First-principles data

At the HSE06 level, Rh4CoRuMoTa (space group Amm2) shows a unit-cell volume (Z = 2) of 217.7 Å³.